crystal  space group  case  expt.  method  remark  result
AgZn2AlO4  I-42m, no. 121  -  -  PBEsol  -  G_Hill 28.44 GPa; aggregate Young's modulus Y (VRH) 79.85 GPa; elastic constant C11 174.6 GPa; elastic constant C12 138.6 GPa; elastic constant C13 123.1 GPa; elastic constant C33 144.7 GPa
KS3  P2_1/c, no. 14  -  -  r2SCAN+rVV10 shifted to the HSE06 gap  -  refractive index n (λ → ∞) 2.14; clamped-ion dielectric permittivity ε(∞) 4.59; optical constant n at 589 nm 2.32; zero-frequency electronic birefringence Δn(0) 0.224; 589 nm birefringence 0.341; Abbe value 5.8
CuMn2S4  Fd-3m, no. 227  N_S defect, doped with 6.25% nitrogen  -  LDA  -  density of states within about 0.4 eV of the Fermi energy 0.540 states/eV per atom; spin polarization ratio near the Fermi energy -41.62 %; total spin magnetic moment of the cell 19.93 Bohr magnetons; maximum atom-resolved spin moment 2.435 Bohr magnetons
orthorhombic CaMoO3  -  -  density 5.171 g/cm³ (perovskite type, X-ray cell volume)  r2SCAN  -  ρ 5.16 g cm⁻³; energy relative to competing phases 35 meV/atom; cohesive energy per atom 5.86 eV/atom; N(E_F) 0.25 per eV per atom
TaCu2  Fmmm, no. 69  -  -  HSE06  -  theoretical band gap 0.00 eV
Y2MoN3  Cmcm  -  -  r2SCAN  -  maximum local magnetic moment 1.35 Bohr magnetons; net magnetization 0.00 T; min(E_non-FM) − E_FM -256 meV per magnetic atom
La2MgGeO6  R-3  -  -  r2SCAN  -  highest polar longitudinal optical phonon frequency 692 cm-1
Ba2SrS3  Immm, no. 71  -  -  HSE06  without LO-TO splitting  top zone-centre optical mode 213 cm-1